{"formula": "chalcopyrite AgGaSe2", "xc": "HSE", "computed smallest direct gap [eV]": 1.39, "mass density [g cm⁻³]": 5.54, "formation energy with respect to competing phases [meV atom⁻¹]": -64, "expt.": "band gap = 1.74 eV (chalcopyrite, direct), density = 5.7 g/cm³ (chalcopyrite, 298 K)"}